Compound & Space group & Case & Theory & Remark & Result \\
\hline
C₁₀H₆Br₂O₂S₃ & P1̄ & - & r²SCAN + SOC & - & valence spin splitting 0.00 meV; valence spin splitting coefficient α 0.00 eV Å; conduction spin splitting 0.00 meV; conduction spin splitting coefficient α 0.00 eV Å \\
Bi₃Al₅O₁₂ & Ia3̄d & oxygen vacancy & DD-RSH-CAM & further charges may be stable & transition level above valence band (+2/0) 3.26 eV; transition level below conduction band (+2/0) 1.93 eV; transition level above valence band (0/-2) 3.68 eV; transition level below conduction band (0/-2) 1.51 eV \\
francisite-type YCu₃O₂(SeO₃)₂Cl & - & - & r²SCAN+U & - & electrons per atom (filled shells, Y 4d) 1.0; band centre from the valence band top (filled shells, Y 4d) -4.27 eV; electrons per atom (filled shells, Cu 3d) 9.2; band centre from the valence band top (filled shells, Cu 3d) -3.55 eV; electrons per atom (filled shells, Se 4p) 2.1; band centre from the valence band top (filled shells, Se 4p) -5.87 eV \\
CuMnIrO6 & P-1 & - & r²SCAN+U & - & largest spin moment within a sphere 2.55 μB; best other order less best altermagnet -24 meV per magnetic atom \\